[r2SCAN meta-GGA] Ba₃Cr₂S₇ (P2₁/m): density = 3.76 g/cm³, energy above competing phases = 163 meV/atom, cohesive energy = 4.32 eV/atom
[r2SCAN+rVV10 shifted to the HSE06 gap] K₃CeBi₃S₈ (R3̄m): refractive index at long wavelengths = 2.50, electronic permittivity = 6.23, refractive index at 589 nm = 2.69, birefringence at long wavelengths = 0.270, birefringence at 589 nm = 0.375, onset of direct absorption at 1 per μm = 2.52 eV
[r2SCAN meta-GGA] Sr₈Al₃ (P1̄): states at the Fermi level per eV per atom of its element (Sr 4d) = 0.19, states at the Fermi level per eV per atom of its element (Al 3p) = 0.16
[r2SCAN meta-GGA] Mg₁₆Al₁₂P (R3m): nearest neighbours (Mg–P) = 2.60 Å, nearest neighbours (Al–Al) = 2.67 Å, nearest neighbours (Mg–Al) = 2.85 Å, nearest neighbours (Mg–Mg) = 2.97 Å
[r2SCAN meta-GGA] HfZrTa2Sn2 (I4mm): mean Bader basin volume (Hf) = 16.9 Å³, mean Bader basin volume (Zr) = 16.5 Å³, mean Bader basin volume (Ta) = 18.8 Å³, mean Bader basin volume (Sn) = 27.4 Å³
[r2SCAN+SOC] Cu₂HgSiTe₂Se₂ (C2), n-type carriers (remark: The undoped crystal's own electrons and holes change the coefficient by 10 μV/K or more up to 10¹⁸ per cm³ at 600 K and up to 10¹⁹ at 900 K, and the second set's often at heavier doping and lower temperature too. Those values hang on the gap, and on giving electrons and holes the same relaxation time. r2SCAN usually makes a gap too narrow. HSE06 gives these bands a gap of 0.76 eV): highest power factor over relaxation time (with a coefficient of at least 100 microvolt per K, 300 K) = 3.9 ×10¹⁰ W/(m K² s)
[HSE06 hybrid DFT] CsAs₂Se₃ (Pnma), point defect Br_Se, site 4c at 0.09 0.25 0.59: transition level above valence band (+1/0) = 1.29 eV, transition level below conduction band (+1/0) = 0.79 eV, transition level above valence band (0/-1) = 1.36 eV, transition level below conduction band (0/-1) = 0.72 eV
[r2SCAN meta-GGA] A-site-ordered spinel CuGaCr₄S₈: mean field temperature = 104 K, Curie Weiss temperature = 72 K, magnon bandwidth = 28 meV
[r2SCAN meta-GGA] PtCu₆Au₅ (Immm): resistivity times mean free path along worst axis = 13.4 ×10⁻¹⁶ Ω m²
[isotropic Eliashberg theory in r2SCAN] AlGeO₂ (R3̄m): superconducting temperature by isotropic Eliashberg theory = 3.6 K
[r2SCAN+rVV10] LiZrSe2 (P-3m1): shear modulus = 41 GPa, Young's modulus = 99 GPa
[r2SCAN meta-GGA] Cs₄U₂V₂O₁₃ (Pmmn): elastic constant (C44) = 15.1 GPa, elastic constant (C55) = 19.5 GPa, elastic constant (C66) = 19.0 GPa